| compound | space group | method | shortest B–B bond length [angstrom] | nearest-neighbour Mn–B distance [angstrom] | nearest-neighbour Mo–B distance [angstrom] | nearest-neighbour W–B distance [angstrom] |
|---|---|---|---|---|---|---|
| WMo2MnB4 | Amm2 | r²SCAN | 1.79 | 2.26 | 2.29 | 2.31 |